DFT results

Sr2Zn7Si [P-4m2] by DFT (r2SCAN) -> average partial charge on strontium by Bader partitioning 1.36 e, average partial charge on zinc by Bader partitioning -0.31 e, average partial charge on silicon by Bader partitioning -0.59 e